Calculated properties

- CrSi4O10 [P-1]: r²SCAN+U principal EFG component V$_{zz}$ at the Cr site -7.07 ×10²¹ V/m², Cr-site field-gradient asymmetry parameter 0.14, Cr quadrupolar coupling magnitude 25.6 MHz, highest Cr NQR frequency 12.9 MHz
- monoclinic Ag$_2$(HF)$_2$(HF$_2$)F$_2$ [C2/c]: DFT-HSE06 calculated band-gap energy 0.78 eV
- cubic Mg$_6$HfO$_8$ (magnesium hafnium oxide) [Fm-3m], n-type conduction: HSE06 with spin–orbit coupling thermoelectric power at 900 K and a carrier density of 1e+18 cm⁻³ -509 uV/K, thermoelectric power at 900 K and a carrier density of 1e+19 cm⁻³ -313 uV/K, thermoelectric power at 900 K and a carrier density of 1e+20 cm⁻³ -136 uV/K
- P21/m Ta2Se3(10-1) on Pm-3m CsHgF3(100): r²SCAN+rVV10 (remark: this method failed a lab check: work of separation) separation work 1.04 J m-2